Computed values

Formula  Theory  Remark  Result
Ni2In3 with 6 of 12 In atoms replaced by Bi  r²SCAN  it fails the test of stability  relative formation volume ΔVf/V_elements -12.3 %; heat of formation 0.00539 eV/atom; reaction energy for formation from competing phases 0.13 eV/atom
Pd2Al with 2 of 8 Al atoms replaced by Bi  r²SCAN  -  relative formation volume ΔVf/V_elements -9.08 %; heat of formation -0.6632 eV/atom; reaction energy for formation from competing phases 0.0341 eV/atom
Au5Sn with 1 of 4 Sn atoms replaced by Ga  r²SCAN  -  relative formation volume ΔVf/V_elements -3.89 %; heat of formation -0.0298 eV/atom; reaction energy for formation from competing phases 0.036 eV/atom
NiAl3 with 4 of 8 Ni atoms replaced by Au  r²SCAN  it fails the test of stability  relative formation volume ΔVf/V_elements 2.15 %; heat of formation -0.296 eV/atom; reaction energy for formation from competing phases 0.091 eV/atom
Au10In3 with 2 of 6 In atoms replaced by Pb  r²SCAN  -  relative formation volume ΔVf/V_elements -3.93 %; heat of formation -0.0841 eV/atom; reaction energy for formation from competing phases 0.018 eV/atom
PdSn4 with 1 of 4 Pd atoms replaced by Co  r²SCAN  -  relative formation volume ΔVf/V_elements -4.81 %; heat of formation -0.190 eV/atom; reaction energy for formation from competing phases 0.00055 eV/atom
AuIn2  r²SCAN  -  relative formation volume ΔVf/V_elements 1.14 %; heat of formation -90.3 kJ/mol; reaction energy for formation from competing phases -57 kJ/mol
Ag3Sn with Zn substituted for 4 of the 18 Ag atoms and Sb for 1 of the 6 Sn atoms  r²SCAN  it fails the test of stability  relative formation volume ΔVf/V_elements -4.18 %; heat of formation 0.0404 eV/atom; reaction energy for formation from competing phases 0.062 eV/atom
Cu9Ga4 with Pt substituted for 11 of the 36 Cu atoms and Sb for 2 of the 16 Ga atoms  r²SCAN  -  relative formation volume ΔVf/V_elements -9.24 %; heat of formation -0.2822 eV/atom; reaction energy for formation from competing phases 0.0496 eV/atom
Ni3In with Ag substituted for 7 of the 18 Ni atoms and Al for 2 of the 6 In atoms  r²SCAN  it fails the test of stability  relative formation volume ΔVf/V_elements -8.44 %; heat of formation -0.0284 eV/atom; reaction energy for formation from competing phases 0.1872 eV/atom
Au3In2 with Pd on 4 of 12 Au sites and Sn on 1 of 8 In sites  r²SCAN  -  relative formation volume ΔVf/V_elements -1.37 %; heat of formation -0.332 eV/atom; reaction energy for formation from competing phases 0.0098 eV/atom
PdSb2  r²SCAN  -  relative formation volume ΔVf/V_elements -11.15 %; heat of formation -100.95 kJ/mol; reaction energy for formation from competing phases -16.77 kJ/mol; tensile modulus 97.600 GPa; volume modulus of elasticity 95.9 GPa; modulus of rigidity (G) 36.7 GPa